DFT results

Compound; Case; Functional; Binding energy (positive if they attract) (B_C(-1) + Be_C(+1) → B_C–Be_C(0)) [eV]; Binding energy (positive if they attract) (B_C(-1) + Be_C(0) → B_C–Be_C(-1)) [eV]; Binding energy (positive if they attract) (B_C(-1) + Be_C(-1) → B_C–Be_C(-2)) [eV]
diamond (carbon); Be_C–B_C; HSE; 2.02; 1.42; -0.96